Simulation summary

Ca3Ga2N4 (C2/c, monoclinic), Tb-for-Ca substitution (TbCa), site 4e at 0 0.1 0.25, in the growth that favours it most by r²SCAN with HSE06 band edges => defect formation energy ΔH_D,q (q = +1, E_F = E_V) -0.76 eV, defect formation energy ΔH_D,q (q = -1, E_F = E_V) 4.94 eV
SrMnS2 (P21/c, monoclinic) by r2SCAN meta-GGA => modulus of rigidity (G) 15.3 GPa, Young's modulus 41.9 GPa, Poisson ratio 0.37, ρ 3.68 g/cc, modulus of hydrostatic compression 51.1 GPa, A_U 18
FeSi2 (Cmce, orthorhombic) by vdW-DF3-opt2 => E_f -0.45 eV atom⁻¹ [experiment: formation enthalpy = -18.6 kcal/mol (298 K)]
KAg2TaSe4 (Ama2, orthorhombic) by r²SCAN+rVV10 => mean atomic volume 29.1 Å³ per atom
ordered Hg0.5Zn0.5Se (I-42d, tetragonal), Se antisite on the Zn site (SeZn) by r²SCAN+rVV10 with HSE06 band edges (remark: further charges may be stable) => transition level ε(2+/1+) measured from the VBM 0.21 eV, transition level ε(2+/1+) measured down from the CBM 0.79 eV, transition level ε(1+/0) measured from the VBM 0.42 eV, transition level ε(1+/0) measured down from the CBM 0.58 eV
BeAlRhSe4 (Imma, orthorhombic) by HSE06 hybrid DFT => calculated bandgap 1.27 eV
MnAs2Te4 (C2/m, monoclinic) by r²SCAN+rVV10 => magnetization M 0.00 μB per atom
Y2Ga3 (I4/mmm, tetragonal) by G0W0 from r²SCAN => τ_e at 2 eV (G₀W₀) 4.6 fs, G0W0 electron inelastic mean free path at 2 eV 2.4 nm, G0W0 electron inelastic mean free path at 5 eV 0.7 nm, quasihole lifetime at 2 eV from one-shot GW 5.0 fs, inelastic scattering length of holes at 2 eV in the G0W0 approximation 2.6 nm
Ba2Pd6GeAs (R-3m) by r2SCAN meta-GGA => minimum Pd–As interatomic distance 2.45 Å, minimum Pd–Ge interatomic distance 2.48 Å, minimum Ba–Pd interatomic distance 3.28 Å
Cu9GaAl2 (P4/mmm) by r2SCAN meta-GGA => wavelength of the dip in reflectivity 530 nm, reflectance at the dip minimum 48 %
Mo2Zn9Ga3 (P-3m1) by r2SCAN meta-GGA => root-mean-square Fermi velocity 0.66 ×10⁶ m/s, ω_log 16 meV, Allen–Dynes root-mean-square phonon frequency ω_2 19 meV, λ⟨ω²⟩ 140 meV², energy below which phonons contribute 50% of the EPC constant λ 17 meV, ħω_max 37 meV
TiTa5Nb4 (C2/m, monoclinic) by r2SCAN meta-GGA => optical dielectric constant (real part, 633 nm) -4.1, imaginary dielectric function ε_2(633 nm) 9.7
Zn2Co3O8 (P-1, triclinic) by r²SCAN+U => pressure coefficient of the band gap dE_g/dP -6.9 meV/GPa, calculated change in band gap per unit volumetric strain 1.13 eV, calculated change in the smallest direct energy gap per unit volumetric strain 0.89 eV, logarithmic volume derivative of the magnetic moment 0.84, modulus of hydrostatic compression 164 GPa
Ba2HfIrO6 (Fm-3m, cubic) by r2SCAN meta-GGA => modulus of rigidity (G) 91.1 GPa, Young's modulus 234 GPa, Poisson ratio 0.29, ρ 9.00 g/cc, modulus of hydrostatic compression 183 GPa, A_U 0.11
Ba3Ti2O7 (I4/mmm) by r2SCAN meta-GGA => mean atomic volume 14.3 Å³ per atom
BaYCuTe2S (Cmcm, orthorhombic), valence-band holes by HSE06 with spin–orbit coupling => highest power factor normalised by the relaxation time at room temperature 6.6 ×10¹⁰ W/(m K² s), highest power factor normalised by the relaxation time at 600 K 18 ×10¹⁰ W/(m K² s), highest power factor normalised by the relaxation time at 900 K 30 ×10¹⁰ W/(m K² s)
AgZnSn (F-43m, cubic) by DFT (PBEsol) => compression modulus 71 GPa
Gd2RuB6 (Pbam, orthorhombic) by r2SCAN meta-GGA => electric field gradient (EFG) V_zz at ruthenium nuclei -2.88 ×10²¹ V/m², asymmetry parameter of the electric field gradient at Ru 0.37, absolute value of eQV_zz/h at the ruthenium nucleus 32.0 MHz, Ru NQR frequency ν_NQR (highest line) 9.36 MHz
Sr3Ag2Sn (Cmmm, orthorhombic) by r2SCAN meta-GGA (remark: metallic, and in good metals electrons carry most of the heat) => Pugh ratio (K/G) 1.68, longitudinal speed of sound 3.30 km/s, transverse acoustic velocity 1.90 km/s, mean sound velocity v_m 2.11 km/s, Debye temperature T_D 201 K, lower limit of lattice thermal conductivity 0.40 W/m-K
Rb2Cu2CrS4 (P42/mcm, tetragonal) by r2SCAN meta-GGA => fully spin-polarised energy range at the top of the valence band 0.54 eV, opposite-spin CBM relative to the overall CBM 0.81 eV
TiRhIrGa (F-43m, cubic) by r2SCAN meta-GGA => avg. Bader charge (Ti) 1.56 e, avg. Bader charge (Rh) -0.74 e, avg. Bader charge (Ir) -1.38 e, avg. Bader charge (Ga) 0.55 e
C6H4Cl2O2 (P21/c, monoclinic) by r2SCAN meta-GGA => r2SCAN gap without SOC 3.99 eV
Ni2B (I4/mcm, tetragonal) by r2SCAN meta-GGA => average frequency weighted by the Ni partial VDOS 226 1/cm, average frequency weighted by the B partial VDOS 466 1/cm
La2Sn (I4/mmm, tetragonal) by r2SCAN meta-GGA => imaginary part of the dielectric constant due to interband transitions at 3 eV 17, imaginary part of the dielectric constant due to interband transitions at 5 eV 5.7
Sr2CuGa7 (P4mm, tetragonal) by r2SCAN meta-GGA => modulus of rigidity (G) 29 GPa, Young's modulus 75 GPa
Co7Ni (Fm-3m, cubic) by r2SCAN meta-GGA => compression modulus 212 GPa
Cs2NpF6 (P-3m1, trigonal) by r²SCAN+U => μ_Np 2.58 Bohr magnetons
Ca2Mg (Cmcm, orthorhombic) by r2SCAN meta-GGA => reflectivity at 450 nm 62 %, reflectivity at 550 nm 65 %, reflectivity at 633 nm 64 %, reflectivity at 650 nm 64 %
Mg2ZnHgS4 (P-42m) by r²SCANh => mean atomic volume 22.5 Å³ per atom
Mg2ZnS3 (Cc, monoclinic), N-for-S substitution (NS), site 4a at 0.38 0.24 0.62 by r²SCAN with HSE06 band edges (remark: further charges may be stable) => unpaired electron count at charge +3 0.00, unpaired electron count at charge +2 1, unpaired electron count at charge 0 1, unpaired electron count at charge -1 0.00
Co5MnS8 (F-43m, cubic) by r2SCAN meta-GGA => E_hull 9 meV atom⁻¹, crystal binding energy relative to isolated atoms 4.21 eV atom⁻¹, ρ 4.63 g/cc
BaV4O9 (P2/c, monoclinic), double counting: fixed, bands: pbesol, kelvin: 600 by PBEsol+DMFT at 600 K with a fixed double counting, paramagnetic => DMFT gap in the paramagnetic phase 0.0 eV, maximum single-axis long-lived local moment of the paramagnetic phase from DMFT 0.99 Bohr magnetons, largest single-axis instantaneous local moment from dynamical mean-field theory 1.68 Bohr magnetons